crystal & symmetry & method & result \\
\hline
fluorite-type SnO₂ & - & PBEsol+D3(BJ) & unit cell volume 128.8 Å³; number of atoms in the cell 12; volume per atom 10.73 Å³ \\
TaSi2CGe2 & P3m1 & DFT (PBE) & unit cell volume (Z = 2) 217.2 Å³; volume per atom 18.10 Å³ \\
SrO₂ & I4/mmm & DFT (PBE) & unit cell volume 86.64 Å³; number of atoms in the cell 6 \\
TaTe₂ & R-3m & r2SCAN+rVV10 & unit cell volume (hexagonal axes) 250.3 Å³; number of formula units Z 3; volume per atom 27.81 Å³ \\
Sn₂Mn & I4/mcm & DFT (PBE) & unit cell volume (Z = 4) 241.6 Å³ \\
TeO₂ & Fdd2 & HSE06 hybrid DFT & unit cell volume 787.2 Å³; number of atoms in the cell 48 \\
InCu₂Ta & Fm-3m & r2SCAN meta-GGA & unit cell volume (Z = 4) 244.8 Å³ \\
HgC₂NH₂I₂ & P-1 & r2SCAN+rVV10 & unit cell volume (Z = 2) 341.6 Å³ \\
Zn₅V₄ & I4/mmm & DFT (PBEsol) & unit cell volume (Z = 2) 241.1 Å³; volume per atom 13.39 Å³ \\
Au₄Zn₃Ca & P4/mmm & r2SCAN meta-GGA & unit cell volume (8 atoms) 140.3 Å³ \\
GeSiC₂ & R3m & r2SCAN+rVV10 & unit cell volume (hexagonal axes) 289.2 Å³; number of formula units Z 6 \\
Ta3CP2 & Amm2 & r2SCAN meta-GGA & unit cell volume (24 atoms) 379.7 Å³ \\